| Crystal | Space group | experiment | Functional | Result |
|---|---|---|---|---|
| CaPd4Si3 | P4/mmm | - | DFT-r2SCAN | energy above the ground-state hull 23 meV/atom; energy of cohesion 4.80 eV atom⁻¹; electronic DOS g(E_F) 0.52 per eV per atom; Sommerfeld constant without mass enhancement 9.84 mJ/(mol K²); density 6.92 g/cc |
| Rb₂BaInSb₂ | #26 | - | r²SCAN+rVV10 | energy above the ground-state hull 28 meV/atom; energy of cohesion 2.76 eV atom⁻¹; electronic DOS g(E_F) 0.25 per eV per atom; Sommerfeld constant without mass enhancement 3.54 mJ/(mol K²); density 4.73 g/cc; formation energy E_f calculated with spin–orbit coupling (SOC) -0.743 eV atom⁻¹ |
| Sr3Bi2F | Pnma | - | r²SCAN+rVV10 | energy above the ground-state hull 47 meV/atom; energy of cohesion 3.82 eV atom⁻¹; electronic DOS g(E_F) 0.21 per eV per atom; Sommerfeld constant without mass enhancement 2.94 mJ/(mol K²); density 5.95 g/cc; formation energy E_f calculated with spin–orbit coupling (SOC) -1.855 eV atom⁻¹ |
| CoIr₂Ga₄ | #166 | - | DFT-r2SCAN | energy above the ground-state hull 42 meV/atom; energy of cohesion 4.72 eV atom⁻¹; electronic DOS g(E_F) 0.40 per eV per atom; Sommerfeld constant without mass enhancement 6.58 mJ/(mol K²); density 11.67 g/cc; formation energy E_f calculated with spin–orbit coupling (SOC) -0.375 eV atom⁻¹ |
| Pd₂PtCu₃ | #65 | - | DFT-r2SCAN | energy above the ground-state hull 16 meV/atom; energy of cohesion 4.39 eV atom⁻¹; electronic DOS g(E_F) 0.55 per eV per atom; Sommerfeld constant without mass enhancement 7.80 mJ/(mol K²); density 12.44 g/cc; formation energy E_f calculated with spin–orbit coupling (SOC) -0.123 eV atom⁻¹ |
| MgZr₃O | #221 | - | DFT-r2SCAN | energy above the ground-state hull 114 meV/atom; energy of cohesion 5.43 eV atom⁻¹; electronic DOS g(E_F) 0.79 per eV per atom; Sommerfeld constant without mass enhancement 9.30 mJ/(mol K²); density 5.70 g/cc |
| MgHfZn₂ | #123 | - | DFT-r2SCAN | energy above the ground-state hull 50 meV/atom; energy of cohesion 2.92 eV atom⁻¹; electronic DOS g(E_F) 0.45 per eV per atom; Sommerfeld constant without mass enhancement 4.20 mJ/(mol K²); density 7.97 g/cc; formation energy E_f calculated with spin–orbit coupling (SOC) -0.164 eV atom⁻¹ |
| ZnGaSn2 | R3m | - | DFT-r2SCAN | energy above the ground-state hull 150 meV/atom; energy of cohesion 2.56 eV atom⁻¹; electronic DOS g(E_F) 0.30 per eV per atom; Sommerfeld constant without mass enhancement 2.80 mJ/(mol K²); density 6.59 g/cc; formation energy E_f calculated with spin–orbit coupling (SOC) 0.152 eV atom⁻¹ |
| Mn2MoGa | P4/mmm | - | DFT-r2SCAN | energy above the ground-state hull 119 meV/atom; energy of cohesion 3.79 eV atom⁻¹; electronic DOS g(E_F) 0.60 per eV per atom; Sommerfeld constant without mass enhancement 5.68 mJ/(mol K²); density 7.87 g/cc |
| SrMgPt₂Al₂ | #164 | - | DFT-r2SCAN | energy above the ground-state hull 0.0 meV/atom; energy of cohesion 4.61 eV atom⁻¹; electronic DOS g(E_F) 0.45 per eV per atom; Sommerfeld constant without mass enhancement 6.30 mJ/(mol K²); density 7.54 g/cc; formation energy E_f calculated with spin–orbit coupling (SOC) -0.921 eV atom⁻¹ |
| FeNb3Se10 | Pm | FeNb3Se10 (P21/m): density 6.12 g/cm³ | r²SCAN+rVV10 | energy above the ground-state hull 17 meV/atom; energy of cohesion 4.46 eV atom⁻¹; electronic DOS g(E_F) 0.29 per eV per atom; Sommerfeld constant without mass enhancement 9.7 mJ/(mol K²); density 6.04 g/cc |
| LaAu3Al2 | Cmmm | - | DFT-r2SCAN | energy above the ground-state hull 58 meV/atom; energy of cohesion 4.27 eV atom⁻¹; electronic DOS g(E_F) 0.42 per eV per atom; Sommerfeld constant without mass enhancement 5.88 mJ/(mol K²); density 10.9 g/cc; formation energy E_f calculated with spin–orbit coupling (SOC) -0.733 eV atom⁻¹ |